Computed values

ZnRhNiHf in I-4m2 / r2SCAN / absolute value of the nuclear quadrupole coupling constant of zinc 3.74 MHz / highest nuclear quadrupole resonance frequency of zinc 1.12 MHz
MoTlCl6 in R-3m / r2SCAN+U+rVV10 / magnetisation μ0M 0.056 T
B2 MnNi in Pm-3m, (110) surface, ending in MnNi over MnNi / r2SCAN / E_vac − EF 4.59 eV
C7H7CuINO in P212121 / r2SCAN+rVV10 / electron occupation of the 2p subshell per carbon atom 2.5 / occupied C 2p band centre relative to the VBM -6.49 eV / electron occupation of the 2p subshell per oxygen atom 4.5 / occupied O 2p band centre relative to the VBM -5.20 eV / electron occupation of the 5p subshell per iodine atom 5.5 / occupied I 5p band centre relative to the VBM -3.11 eV
warwickite MgScO4B / r2SCAN / maximum phonon frequency 1428 cm⁻¹ / highest LO phonon frequency at Γ 1428 cm⁻¹ / average phonon frequency ⟨ω⟩ 497 cm⁻¹ / Debye temperature from the mean phonon frequency 953 K / maximum phonon gap width Δω_max 246 cm⁻¹ / zero-point energy 92.4 meV per atom
Nb5Bi3Pb6Se19 in Amm2 / r2SCAN+rVV10 / crystal density 7.69 g/cm^3 / energy relative to competing phases -4 meV per atom / energy of cohesion 4.15 eV atom⁻¹ / D(EF) 0.26 per eV per atom
CaAuInGa in C2/m / HISS / computed energy band gap 0.00 eV
MgSr2Ge2O7 melilite, substitutional Al impurity at the Mg site (Al(Mg)), in the growth environment that most promotes this defect / r2SCAN with HSE06 band edges / energy of formation for net charge +1 with the electron chemical potential at the VBM -3.99 eV / energy of formation for net charge -1 with the electron chemical potential at the VBM 5.94 eV
AlLu3O6 in Cmc2_1, self-trapped electron polaron / r2SCAN / trapping energy E_trap 0.30 eV / trap level below the conduction band edge 1.81 eV / lattice deformation energy 1.51 eV / migration barrier 0.30 eV
Sc4MgLi2Ge2Si6O24 in P-1, temperature: 300 / HSE06 / BTE-predicted c-direction phonon thermal conductivity κph at room temperature in HSE06 7.45 W/(m·K)
K3TeI7 in Cm / r2SCAN+rVV10 / mean atomic volume 43.4 Å³/atom
PbO2 in Pnma, electrons / r2SCAN + SOC (remark: The undoped crystal's own electrons and holes change the coefficient by 10 μV/K or more up to 10¹⁹ per cm³ at 300 K, up to 10¹⁹ at 600 K and up to 10²⁰ at 900 K, and the second set's often at heavier doping and lower temperature too. Those values hang on the overlap, and on giving electrons and holes the same relaxation time. r2SCAN can close a real gap) / thermoelectric power at 900 K and a carrier density of 1e+18 cm⁻³ -59 μV K⁻¹ / thermoelectric power at 900 K and a carrier density of 1e+19 cm⁻³ -60 μV K⁻¹ / thermoelectric power at 900 K and a carrier density of 1e+20 cm⁻³ -61 μV K⁻¹